B2CS (I-42d) / perturbation theory (r2SCAN) / electronic permittivity, as AMSET was given it: 7.4
Ge3AsP2 (C2/m) / perturbation theory (r2SCAN) / electronic permittivity, as AMSET was given it: 9.7
HfSnS3 (Pnma) / perturbation theory (r2SCAN) / electronic permittivity, as AMSET was given it: 7.9
chalcopyrite lithium indium telluride / perturbation theory (r2SCAN) / electronic permittivity, as AMSET was given it: 6.4
ScIn3S6 (I41/amd), temperature: 900, bands: hse06, carriers: holes, doping: 19 / perturbation theory (r2SCAN) / electronic permittivity, as AMSET was given it: 6.4
zinc-blende SnSi, temperature: 600, bands: hse06, carriers: electrons, doping: 19 / perturbation theory (r2SCAN) / electronic permittivity, as AMSET was given it: 14.7
Mg6Se5S (C2/m) / perturbation theory (r2SCAN) / electronic permittivity, as AMSET was given it: 5.6
Hg2ZnS3 (Cmc21), temperature: 300, bands: hse06, carriers: electrons, doping: 18 / perturbation theory (r2SCAN) / electronic permittivity, as AMSET was given it: 7.7